First-principles data

RbSrAs (space group P4/nmm, no. 129) | r2SCAN+rVV10 | volume: 39 Å3/atom
CsKBr2 (space group R-3m), at 3 GPa | BLYP+D3 | computed energy band gap: 4.6 eV
CuInHfSe₃ (space group P2₁/m, no. 11) | DFT (r2SCAN) | per-atom electron population of the occupied Se(4p) states: 4.6 | barycentre of the filled part of the Se 4p band referenced to the valence band edge Ev: -3.31 eV
Ti₄Al₂CO (space group P3̄m1, no. 164) | DFT (r2SCAN) | unscreened plasma frequency: 2.79 eV | √⟨v_F²⟩: 3.17 ×10⁵ m/s | product of resistivity and mean free path: 21.2 ×10⁻¹⁶ Ω m² | ħω_p,min: 1.30 eV | largest principal value of ωp: 3.29 eV | resistivity × MFP along the best axis: 15.4 ×10⁻¹⁶ Ω m²
BaFe2CmO5 (space group P4/mmm) | r2SCAN+U | conduction-band effective mass: 6.80 m0
Mg₆Rh₂Ag (space group P3̄m1, no. 164) | DFT (r2SCAN) | shear modulus μ: 26.9 GPa | E: 72.4 GPa | Poisson's ratio ν: 0.34 | crystallographic density Dx: 4.93 g/cc | hydrostatic bulk modulus: 77.2 GPa | A^U: 5.4
Sc₃RuAl₃Ge₂ (space group P6̄2m, no. 189) | DFT (r2SCAN) | Vzz at the Ge nucleus: -4.46 ×10²¹ V/m² | ηQ(Ge): 0.00 | magnitude of e²qQ/h at the Ge site: 21.1 MHz | highest Ge NQR frequency: 3.52 MHz
Mg₃V₂O₈ (magnesium orthovanadate) (space group Cmce, no. 64) | HSE03 | computed largest Eg near the Fermi energy: 4.689 eV | computed energy gap between occupied and unoccupied states: 4.689 eV [lab value: optical gap = 3.85 eV (fundamental absorption boundary, optical absorption)]
Ca₃Ag₂Ga₄ (space group C2/m, no. 12) | DFT (r2SCAN) | σ_abs/V for a small spherical nanoparticle in water at λ = 400–700 nm: 20 μm²/μm³ | σ_abs/V for a small spherical nanoparticle in water at λ = 700–1350 nm: 4.8 μm²/μm³
Ta₄SbC₂As (space group P6̄m2, no. 187) | SCAN | DOS within ~0.2 eV of EF: 0.378 states/eV per atom
Hf2Cr (space group P4/nmm) | r2SCAN+rVV10 | crystallographic density Dx: 11.09 g/cc | atomization energy per atom: 5.24 eV/atom | DOS at the Fermi level: 0.838 per eV per atom
Ti₄Nb₄Mo (space group I4/mmm, no. 139) | DFT (r2SCAN) (remark: elastically unstable) | elastic stiffness constant C11: 213 GPa | elastic stiffness constant C12: 107 GPa | elastic stiffness constant C13: 102 GPa | elastic stiffness constant C33: 236 GPa | elastic stiffness constant C44: 23.6 GPa | elastic stiffness constant C66: -5.6 GPa
BiSbTe₃ (space group P2₁/m, no. 11), free holes | HSE06+SOC | Seebeck coefficient S at T = 900 K and doping concentration 1e+18 cm⁻³: -33 μV K⁻¹ | Seebeck coefficient S at T = 900 K and doping concentration 1e+19 cm⁻³: 12 μV K⁻¹ | Seebeck coefficient S at T = 900 K and doping concentration 1e+20 cm⁻³: 236 μV K⁻¹ | Seebeck coefficient S at T = 900 K and doping concentration 1e+21 cm⁻³: 124 μV K⁻¹
Rh₈Ir₂Pt (space group C2/m, no. 12) | DFT (r2SCAN) | σ_abs/V for a small spherical nanoparticle in water at λ = 400–700 nm: 6.4 μm²/μm³ | σ_abs/V for a small spherical nanoparticle in water at λ = 700–1350 nm: 1.5 μm²/μm³
Zr₂TiPt₃GeSi₂ (space group Imm2, no. 44), shear strain of +0.75% between the [010] and [001] directions | WC | computed lowest direct bandgap: 1.380 eV
ScZn₂SbO₆ (space group R3, no. 146) | DFT (LDA) | formation enthalpy: -2.2 eV/atom